{"compound": "BAl4PSb2As2", "space_group": "Pm, #6", "method": "MACE-MPA-0 (machine-learned potential)", "unit cell volume (20 atoms) [Å³]": 461.3}
{"compound": "Mg2ZnO3", "space_group": "I4/mmm", "method": "rigid-ion Morse (force field)", "unit-cell volume (12 atoms) [Å³]": 112.4}
{"compound": "Zr3TiBi2P2", "space_group": "P3m1, #156", "method": "HSE06", "unit cell volume (8 atoms) [Å³]": 166.4, "volume per atom [Å³]": 20.80}
{"compound": "Cs2SrS2O8", "space_group": "R-3m, #166", "method": "SevenNet-l3i5 (machine-learned potential)", "unit cell volume (hexagonal axes) [Å³]": 685.8, "number of formula units Z": 3}
{"compound": "CaLaPdZn2", "space_group": "C2, #5", "method": "SG4", "cell volume V [Å³]": 218.2, "number of atoms in the cell": 10}
{"compound": "V2Si4O13", "space_group": "C2", "method": "r2SCAN+U", "cell volume V [Å³]": 599.6, "number of formula units Z": 2, "volume per atom [Å³]": 15.78}
{"compound": "C10H6In2F4N4", "space_group": "C2/m", "method": "rVV10", "volume of the conventional unit cell (52 atoms) [Å³]": 644.7, "volume per atom [Å³]": 12.40}
{"compound": "Ta4Nb2C5", "space_group": "C2/m", "method": "PET-OMat-S (machine-learned potential)", "unit-cell volume (22 atoms) [Å³]": 269.1}
{"compound": "Y6CTe3Se2", "space_group": "C2/m, #12", "method": "r2SCAN+rVV10", "unit cell volume (Z = 2) [Å³]": 600.0}
{"compound": "CdZn3Te4", "space_group": "Amm2, #38", "method": "MACE-MPA-0 (machine-learned potential)", "volume of the unit cell [Å³]": 504.6, "number of formula units Z": 2}
{"compound": "TiSn2", "space_group": "Fddd, #70", "method": "HSE06", "volume of the conventional unit cell (24 atoms) [Å³]": 495.5}
{"compound": "Sc4Zr", "space_group": "I4/m, #87", "method": "PET-OMAD-S (machine-learned potential)", "cell volume (10 atoms) [Å³]": 230.3}